DFT results

Calculations on K2Au(HF2)F4 in P-1, no. 2 with r2SCAN yield a V_zz at the K nucleus of 1.31 ×10²¹ V/m², a η of the EFG at K of 0.75, an absolute value of the nuclear quadrupole coupling constant of potassium of 1.92 MHz, a frequency of the uppermost K NQR line of 1.04 MHz and a η of the EFG at H of 0.07.
Calculations on CaY2Si3O10 in P-1, no. 2 with r2SCAN yield a V_zz at the Ca nucleus of -3.91 ×10²¹ V/m², a η of the EFG at Ca of 0.33, an absolute value of the nuclear quadrupole coupling constant of calcium of 3.86 MHz and a frequency of the uppermost Ca NQR line of 0.818 MHz.
Calculations on rhombohedral lanthanum oxyfluoride with r2SCAN yield a V_zz at the La nucleus of 1.27 ×10²¹ V/m², a η of the EFG at La of 0.00, an absolute value of the nuclear quadrupole coupling constant of lanthanum of 6.35 MHz, a frequency of the uppermost La NQR line of 1.36 MHz, a V_zz at the O nucleus of -0.34 ×10²¹ V/m² and a η of the EFG at O of 0.00.
With r2SCAN, we obtain for Ba3Au4Zn2Al2 in P-3m1 a V_zz at the Zn nucleus of 8.72 ×10²¹ V/m², a η of the EFG at Zn of 0.00, an absolute value of the nuclear quadrupole coupling constant of zinc of 25.7 MHz, a frequency of the uppermost Zn NQR line of 7.72 MHz, a V_zz at the Al nucleus of -0.35 ×10²¹ V/m² and a η of the EFG at Al of 0.00.
Calculations on Ti2RhIr in Cmcm with r2SCAN yield a V_zz at the Rh nucleus of -5.09 ×10²¹ V/m².
With r2SCAN+rVV10, we obtain for GaCr2Te4 in Fd-3m, no. 227 a V_zz at the Ga nucleus of 0.00 ×10²¹ V/m², a V_zz at the Cr nucleus of -0.78 ×10²¹ V/m², a η of the EFG at Cr of 0.00, an absolute value of the nuclear quadrupole coupling constant of chromium of 2.82 MHz, a frequency of the uppermost Cr NQR line of 1.41 MHz and a V_zz at the Te nucleus of 27.0 ×10²¹ V/m².
With r2SCAN+rVV10, we obtain for La6RhP2S3 in C2/m, no. 12 a V_zz at the Rh nucleus of 5.27 ×10²¹ V/m², a η of the EFG at Rh of 0.58, a V_zz at the P nucleus of 0.75 ×10²¹ V/m² and a η of the EFG at P of 0.51.
Calculations on Sr3Cu2RuO9 in P-3m1, no. 164 with r2SCAN+U yield a V_zz at the Cu nucleus of -1.08 ×10²¹ V/m², a η of the EFG at Cu of 0.00, an absolute value of the nuclear quadrupole coupling constant of copper of 5.77 MHz, a frequency of the uppermost Cu NQR line of 2.88 MHz, a V_zz at the Ru nucleus of 0.84 ×10²¹ V/m² and a η of the EFG at Ru of 0.00.
With r2SCAN, we obtain for SrLaIn4 in Imm2, no. 44 a V_zz at the Sr nucleus of 0.94 ×10²¹ V/m², a η of the EFG at Sr of 0.92, an absolute value of the nuclear quadrupole coupling constant of strontium of 6.94 MHz, a frequency of the uppermost Sr NQR line of 1.07 MHz, a V_zz at the La nucleus of -1.89 ×10²¹ V/m² and a η of the EFG at La of 0.41.
Calculations on Ag5AsSe4Cl2 in Amm2, no. 38 with r2SCAN+rVV10 yield a V_zz at the As nucleus of 1.11 ×10²¹ V/m², a η of the EFG at As of 0.84, an absolute value of the nuclear quadrupole coupling constant of arsenic of 8.32 MHz, a frequency of the uppermost As NQR line of 4.63 MHz, a V_zz at the Cl nucleus of -5.78 ×10²¹ V/m² and a η of the EFG at Cl of 0.13.
With r2SCAN, we obtain for La2Rh2Cd in P4/mbm, no. 127 a V_zz at the La nucleus of -7.33 ×10²¹ V/m², a η of the EFG at La of 0.71, an absolute value of the nuclear quadrupole coupling constant of lanthanum of 36.5 MHz, a frequency of the uppermost La NQR line of 7.40 MHz, a V_zz at the Rh nucleus of 8.84 ×10²¹ V/m² and a η of the EFG at Rh of 0.34.
Calculations on Rb4BeH6 in Cm with r2SCAN yield a V_zz at the Be nucleus of -0.082 ×10²¹ V/m², a η of the EFG at Be of 0.59, an absolute value of the nuclear quadrupole coupling constant of beryllium of 0.105 MHz and a frequency of the uppermost Be NQR line of 0.055 MHz.